DFT results

- α-rhodium(III) oxide, temp. 600 K: r2SCAN median free path (heat carriers) 64 nm, median speed (heat carriers) 3.7 km/s, median lifetime (heat carriers) 14 ps
- trigonal ordered Mg₀.₂Zn₀.₈S (space group P3m1), temp. 300 K: r2SCAN median free path (heat carriers) 250 nm, median speed (heat carriers) 2.6 km/s, median lifetime (heat carriers) 83 ps
- monoclinic MgAu₂F₈ (space group P2₁/c), temp. 300 K: r2SCAN median free path (heat carriers) 14 nm, median speed (heat carriers) 1.5 km/s, median lifetime (heat carriers) 8.4 ps
- hexagonal cadmium selenide (CdSe) (space group P6₃/m), temp. 300 K: r2SCAN+rVV10 median free path (heat carriers) 18 nm, median speed (heat carriers) 1.2 km/s, median lifetime (heat carriers) 13 ps
- orthorhombic sodium bifluoride (NaHF₂) (space group Pnnm), temp. 300 K: r2SCAN median free path (heat carriers) 8.4 nm, median speed (heat carriers) 2.4 km/s
- tetragonal AgIn₄AlSe₈ (space group P-42m), temp. 300 K: r2SCAN+rVV10 median free path (heat carriers) 21 nm, median speed (heat carriers) 1.4 km/s, median lifetime (heat carriers) 14 ps
- full-Heusler Fe₂TiGe (space group Fm-3m), temp. 600 K: r2SCAN median free path (heat carriers) 19 nm, median speed (heat carriers) 2.9 km/s, median lifetime (heat carriers) 7.0 ps
- orthorhombic Ba₂YAlS₅ (space group Cmc2₁), temp. 300 K: r2SCAN+rVV10 median free path (heat carriers) 28 nm, median speed (heat carriers) 2.1 km/s, median lifetime (heat carriers) 13 ps
- orthorhombic MgZnPdO₄ (space group Imma), temp. 300 K: r2SCAN median free path (heat carriers) 180 nm, median speed (heat carriers) 3.5 km/s, median lifetime (heat carriers) 40 ps
- FeB-type TiSi (space group Pnma), at 600 K: r2SCAN median free path (heat carriers) 22 nm, median speed (heat carriers) 4.2 km/s, median lifetime (heat carriers) 5.4 ps
- monoclinic manganese(II) metaphosphate (MnP₂O₆) (space group C2/c), temp. 300 K: r2SCAN+U median free path (heat carriers) 7.0 nm, median speed (heat carriers) 3.0 km/s, median lifetime (heat carriers) 2.3 ps
- trigonal Au₇P₁₀I (space group P-31m), temp. 300 K: r2SCAN median free path (heat carriers) 19 nm, median speed (heat carriers) 1.6 km/s, median lifetime (heat carriers) 13 ps
- monoclinic NiCr₂S₄ (space group C2/m), temp. 300 K: r2SCAN median free path (heat carriers) 33 nm, median speed (heat carriers) 3.3 km/s, median lifetime (heat carriers) 9.4 ps
- cubic Pt₂In₂O₇ (space group Fd-3m), temp. 300 K: r2SCAN median free path (heat carriers) 120 nm, median speed (heat carriers) 3.3 km/s, median lifetime (heat carriers) 39 ps
- orthorhombic RbDyZnTe₃ (space group Cmcm), temp. 300 K: r2SCAN+rVV10 median free path (heat carriers) 16 nm, median speed (heat carriers) 1.4 km/s, median lifetime (heat carriers) 11 ps
- tetragonal cerium oxychloride (CeOCl) (space group P4/nmm), temp. 300 K: r2SCAN+U median free path (heat carriers) 11 nm, median speed (heat carriers) 2.5 km/s, median lifetime (heat carriers) 5.3 ps
- reidite-type hafnium silicate, temp. 600 K: r2SCAN median free path (heat carriers) 32 nm, median speed (heat carriers) 3.6 km/s, median lifetime (heat carriers) 7.9 ps
- orthorhombic MgGaON (space group Pca2₁), temp. 600 K: r2SCAN median free path (heat carriers) 68 nm, median speed (heat carriers) 3.7 km/s, median lifetime (heat carriers) 16 ps
- trigonal BaCa₂Se₃ (space group P-3m1), temp. 600 K: r2SCAN+rVV10 median free path (heat carriers) 11 nm, median speed (heat carriers) 2.0 km/s, median lifetime (heat carriers) 5.3 ps
- rhombohedral Mg₂TaVO₆ (space group R3), temp. 300 K: r2SCAN+U median free path (heat carriers) 61 nm, median speed (heat carriers) 3.8 km/s, median lifetime (heat carriers) 12 ps
- hexagonal GdUH₂I₄ (space group P-6m2), temp. 300 K: r2SCAN+rVV10 median free path (heat carriers) 38 nm, median speed (heat carriers) 1.7 km/s, median lifetime (heat carriers) 21 ps
- hexagonal Nd₃NiAlS₇ (space group P6₃), temp. 600 K: r2SCAN median free path (heat carriers) 18 nm, median speed (heat carriers) 2.3 km/s, median lifetime (heat carriers) 6.4 ps
- triclinic Er₂Cu(SO₄)₂(TeO₃)₂ (space group P-1), temp. 600 K: r2SCAN median free path (heat carriers) 7.5 nm, median speed (heat carriers) 2.3 km/s, median lifetime (heat carriers) 3.2 ps
- monoclinic SrAgScSe₃ (space group P2₁/m), temp. 300 K: r2SCAN median free path (heat carriers) 22 nm, median speed (heat carriers) 2.0 km/s, median lifetime (heat carriers) 11 ps